- Be2Ge2AsP3 in C2, Sb dopant on a Ge site: r2SCAN with HSE06 band edges transition level ε(+1/0) measured from the VBM 1.31 eV, transition level ε(+1/0) measured down from the CBM 0.17 eV
- MgNi2O3(O2) in Cmcm: r2SCAN+U (remark: has imaginary modes) largest imaginary phonon frequency -313 cm-1
- BaNiAs2 in Cmcm: r2SCAN occupation n_5p per Ba atom 6.0, occupied Ba 5p band center relative to the Fermi level -13.21 eV, occupation n_3d per Ni atom 8.9, occupied Ni 3d band center relative to the Fermi level -1.84 eV, occupation n_4s per As atom 1.8, occupied As 4s band center relative to the Fermi level -10.88 eV
- Ba4Cu3Ag3 in P21/m, 2 + 2 superlattice: r2SCAN density ρ 5.643 g cm⁻³, ⟨dNN⟩ 3.054 Å, a-axis lattice constant 9.925 Å, unit cell dimension b 4.662 Å, unit-cell parameter c 13.58 Å, interaxial angle β in the conventional cell 94.88 degrees
- HfFe2 in Fd-3m, spins up-up-down-down: TM DOS near EF (about ±0.2 eV) 1.185 states/eV per atom, largest atomic spin magnetic moment 1.189 μB, ΔE vs. the FM-start solution 181.0 meV per Fe atom
- La2Ni4ZnSb3 in P-4m2: r2SCAN wavelength of the dip in reflectivity 390 nm, reflectivity at the dip 35 %
- ScCr(BO3)2 in R-3: HSE06 computed energy band gap 4.59 eV
- Mg4Te3Se in P-4m2, electrons: r2SCAN + spin-orbit coupling S (900 K, doping 1e+18 cm⁻³) -476 μV/K, S (900 K, doping 1e+19 cm⁻³) -283 μV/K, S (900 K, doping 1e+20 cm⁻³) -133 μV/K
- Ni8IrS8 in Fm-3m: r2SCAN bandgap calculated with spin–orbit coupling (SOC) 0.00 eV
- ErPO4 in I41/amd, C on O's site: r2SCAN with HSE06 band edges (remark: further charges may be stable) ZPL (h⁺ capture at q = -1) 4.19 eV, relaxation energy for hole capture in charge state -1 1.08 eV, mean phonon energy Eph for capture of a hole by the -1 charge state 83 meV, lower limit of the Huang-Rhys parameter for hole capture at q = -1 13.0, classical hole capture barrier (q = -1) 2.24 eV, emission peak energy for radiative hole capture in charge state -1 3.11 eV
- CsAgNpSe3 in Cmcm: r2SCAN+rVV10 conduction-band effective mass 4.40 m_0
- SrCu3Zn2 in Cmcm: r2SCAN (remark: metallic, and in good metals electrons carry most of the heat) Pugh ratio (K/G) 2.60, speed of longitudinal sound waves 4.08 km s⁻¹, shear sound velocity 2.06 km s⁻¹, average sound velocity 2.31 km s⁻¹, Debye characteristic temperature 265 K, lower limit of lattice thermal conductivity 0.68 W/m·K
- TaMoCN in P3m1, -1% biaxial strain in the (0001) plane: PBEsol computed energy band gap 0.00 eV
- NiO(100) (Fm-3m) deposited on Cu2CdGeTe4(001) (I-42m): r2SCAN+rVV10 with HSE06 band edges band offset VBM(NiO) − VBM(Cu2CdGeTe4) -1.63 eV, band offset CBM(NiO) − CBM(Cu2CdGeTe4) 2.47 eV
- Rb2TeO3 in P321: HSE06+BSE binding energy E_bind of the lowest momentum-direct exciton 1.802 eV, spectral position of the lowest-energy bright exciton 3.388 eV, n(589 nm) with excitonic effects 1.832
- P42/mnm IrO2(110) on I41md NbAs(001): r2SCAN+rVV10 shortest interatomic distance across the interface 1.89 Å